First-principles data

* tetragonal Rh<sub>2</sub>CuZn [P4/mmm, #123]: r2SCAN formation energy per atom -0.2 eV/atom
* HfZr2C2 [C2/c]: r2SCAN elastic modulus c<sub>46</sub> 9.1 GPa
* HfPdSn(110)/ZrSiO<sub>4</sub>(100) stack, coincidence cell 3: r2SCAN+rVV10 interface separation energy 1.85 J m⁻², shortest interatomic distance across the interface 2.05 Å, dipole-induced potential shift at the interface 0.314 eV
* monoclinic GeTa<sub>2</sub>O<sub>6</sub> [Cc, #9]: HSE06 electronic part of the relative permittivity (ε<sub>el</sub>) 4.91, n 2.22, optical anisotropy Δn 0.113, below-gap reflectance 0.143, clamped-ion polarisability 15.4 Å³ per formula unit